hybrid DFT (HSE06) run on intermetallic RuNiCu4 (P4/mmm) finished: elastic stiffness c33 = 207.6 GPa, elastic stiffness c44 = 90.32 GPa, ν_VRH = 0.349, vL (polycrystal) = 5.091 km/s, vt (polycrystal) = 2.453 km/s, Debye temperature derived from elastic moduli = 359.5 K